DFT results

Al2 Cu1 Mn1 in P4/mmm was studied in r2SCAN+DMFT at 600 K with a fixed double counting, where its magnetic ions' share of the states at the poorer edge of the gap by DMFT, taken as 0 if there is no gap or a wide band sets it equals 0.00 % and its mean lasting moment of the Mn atoms by DMFT equals 2.26 μB. Co2 N1 Ni4 in Cmmm (double counting: fixed, bands: r2scan, kelvin: 600) was studied in r2SCAN+DMFT at 600 K with a fixed double counting, where its magnetic ions' share of the states at the poorer edge of the gap by DMFT, taken as 0 if there is no gap or a wide band sets it equals 0.00 %. Fe5B2 in Cmmm was studied in PBEsol+DMFT at 600 K with a fixed double counting, where its magnetic ions' share of the states at the poorer edge of the gap by DMFT, taken as 0 if there is no gap or a wide band sets it equals 0.00 % and its mean lasting moment of the Fe atoms by DMFT equals 1.61 μB. Within PBEsol+DMFT at 600 K with a fixed double counting, Al4 Fe1 Pd2 Ru1 in P4/mmm (double counting: fixed, bands: pbesol, kelvin: 600) is found to have a magnetic ions' share of the states at the poorer edge of the gap by DMFT, taken as 0 if there is no gap or a wide band sets it of 0.00 %. Ba10 Mo10 O29 in P4/m (double counting: following, bands: r2scan, kelvin: 600) was studied in r2SCAN+DMFT at 600 K, where its magnetic ions' share of the states at the poorer edge of the gap by DMFT, taken as 0 if there is no gap or a wide band sets it equals 0.00 %. Within PBEsol+DMFT at 600 K with a fixed double counting, Al1 Pt1 Ti1 in P6_3/mmc is found to have a magnetic ions' share of the states at the poorer edge of the gap by DMFT, taken as 0 if there is no gap or a wide band sets it of 0.00 %. A15 V3Pt (double counting: fixed, bands: r2scan, kelvin: 600) was studied in r2SCAN+DMFT at 600 K with a fixed double counting, where its magnetic ions' share of the states at the poorer edge of the gap by DMFT, taken as 0 if there is no gap or a wide band sets it equals 0.00 %. Within r2SCAN+DMFT at 600 K with a fixed double counting, Fe4 Ru1 Ti5 in P4/m (double counting: fixed, bands: r2scan, kelvin: 600) is found to have a magnetic ions' share of the states at the poorer edge of the gap by DMFT, taken as 0 if there is no gap or a wide band sets it of 0.00 %. Within r2SCAN+DMFT at 600 K, monoclinic NaNiO2 is found to have a magnetic ions' share of the states at the poorer edge of the gap by DMFT, taken as 0 if there is no gap or a wide band sets it of 54 %. Within r2SCAN+DMFT at 600 K with a fixed double counting, ScMn2B2 in I4/mmm is found to have a magnetic ions' share of the states at the poorer edge of the gap by DMFT, taken as 0 if there is no gap or a wide band sets it of 0.00 %. Within PBEsol+DMFT at 600 K, SrRu4O12 in Im-3 (double counting: following, bands: pbesol, kelvin: 600) is found to have a magnetic ions' share of the states at the poorer edge of the gap by DMFT, taken as 0 if there is no gap or a wide band sets it of 0.00 %. Within r2SCAN+DMFT at 600 K with a fixed double counting, Cu1 Ni1 Pd2 in P4/mmm (double counting: fixed, bands: r2scan, kelvin: 600) is found to have a magnetic ions' share of the states at the poorer edge of the gap by DMFT, taken as 0 if there is no gap or a wide band sets it of 0.00 %. Within PBEsol+DMFT at 600 K with U = 6.6 eV, J = 0.7 eV and a fixed double counting, Fe6 Ga6 Sc1 in Immm (u: 6.6, j: 0.7, double counting: fixed, bands: pbesol, kelvin: 600) is found to have a magnetic ions' share of the states at the poorer edge of the gap by DMFT, taken as 0 if there is no gap or a wide band sets it of 0.00 %. Within r2SCAN+DMFT at 600 K with a fixed double counting, Co2Ni2PdAs in Cmcm (double counting: fixed, bands: r2scan, kelvin: 600) is found to have a magnetic ions' share of the states at the poorer edge of the gap by DMFT, taken as 0 if there is no gap or a wide band sets it of 0.00 %. Ge2 Pd1 in Pnnm was studied in r2SCAN+DMFT at 600 K with a fixed double counting, where its magnetic ions' share of the states at the poorer edge of the gap by DMFT, taken as 0 if there is no gap or a wide band sets it equals 0.00 %. O3-NaTiO2 was studied in r2SCAN+DMFT at 600 K, where its magnetic ions' share of the states at the poorer edge of the gap by DMFT, taken as 0 if there is no gap or a wide band sets it equals 0.00 %.